r²SCAN with spin–orbit coupling predicts that Sc3MgFe8 (space group R3m) has a MCA energy of -0.0080 meV per magnetic atom and a spin-only magnetisation of 1.05 T.
r²SCAN with spin–orbit coupling gives Fe3Rh3Si2 (space group R3m) a MCA energy of 0.019 meV per magnetic atom and a spin-only magnetisation of 1.22 T.
r²SCAN with spin–orbit coupling predicts that Y3Ni8Pd (space group R3m) has a MCA energy of -0.0082 meV per magnetic atom and a spin-only magnetisation of 0.11 T.
r²SCAN with spin–orbit coupling gives Mg4CrRh5 (space group P4/mmm) a MCA energy of 0.25 meV per magnetic atom.
r²SCAN with spin–orbit coupling gives C6H8MnN2O4S (space group Cmcm) a MCA energy of 0.045 meV per magnetic atom.
r²SCAN with spin–orbit coupling predicts that Ti6Co5Cu (space group Immm) has a MCA energy of 0.0011 meV per magnetic atom, a hardness parameter κ of 0.31 and a spin-only magnetisation of 0.26 T.